Calculated properties

Formula & Case & Method & Transition level above valence band (0/-2) [eV] \\
\hline
gallium phosphide (GaP) & ($\mathrm{H_{i}}$ + $\mathrm{Cd_{Ga}}$) complex & r²SCAN & 1.66 \\